Simulation summary

According to r2SCAN, Al4Au3SbSr2 (P-4m2, tetragonal) has an average Bader volume of Sr of 19.1 Å³, an average Bader volume of Au of 35.5 Å³, an average Bader volume of Al of 11.1 Å³ and an average Bader volume of Sb of 32.4 Å³. At the r2SCAN level, As2Ni7Pd2 (P-1, triclinic) shows an average Bader volume of Ni of 10.9 Å³, an average Bader volume of Pd of 15.3 Å³ and an average Bader volume of As of 13.8 Å³. According to r2SCAN, Hf6In2N (P-3m1, trigonal) has an average Bader volume of Hf of 18.5 Å³, an average Bader volume of In of 26.5 Å³ and an average Bader volume of N of 11.7 Å³. At the r2SCAN level, BaGaZn (Cmce, orthorhombic) shows an average Bader volume of Ba of 30.5 Å³, an average Bader volume of Zn of 26.0 Å³ and an average Bader volume of Ga of 29.5 Å³. At the r2SCAN level, AsFO4Sn (Pnma, orthorhombic) shows an average Bader volume of Sn of 9.6 Å³, an average Bader volume of As of 7.6 Å³, an average Bader volume of O of 16.4 Å³ and an average Bader volume of F of 14.7 Å³. At the r2SCAN+rVV10 level, Br5ClRb2Re (I4mm, tetragonal) shows an average Bader volume of Rb of 27.9 Å³, an average Bader volume of Re of 14.6 Å³, an average Bader volume of Br of 34.9 Å³ and an average Bader volume of Cl of 31.1 Å³. At the r2SCAN level, Cu8Ga3 (C2/m, monoclinic) shows an average Bader volume of Cu of 12.0 Å³ and an average Bader volume of Ga of 12.9 Å³. At the r2SCAN+rVV10 level, CoPd3Te8 (C2/m, monoclinic) shows an average Bader volume of Co of 12.3 Å³, an average Bader volume of Pd of 18.3 Å³ and an average Bader volume of Te of 27.6 Å³. At the r2SCAN+rVV10 level, LiSn2Br6 (Pnnm) shows an average Bader volume of Li of 4.0 Å³, an average Bader volume of Sn of 20.5 Å³ and an average Bader volume of Br of 38.1 Å³. At the r2SCAN level, SrAl2SiO3N2 (P212121) shows an average Bader volume of Sr of 17.7 Å³, an average Bader volume of Al of 3.6 Å³, an average Bader volume of Si of 3.1 Å³, an average Bader volume of O of 16.4 Å³ and an average Bader volume of N of 17.8 Å³. At the r2SCAN level, PrEr3S6 (P21/m) shows an average Bader volume of Pr of 19.3 Å³, an average Bader volume of Er of 14.9 Å³ and an average Bader volume of S of 28.2 Å³. According to r2SCAN, BaPt2Zn5 (Immm, orthorhombic) has an average Bader volume of Ba of 28.2 Å³, an average Bader volume of Pt of 26.0 Å³ and an average Bader volume of Zn of 17.4 Å³.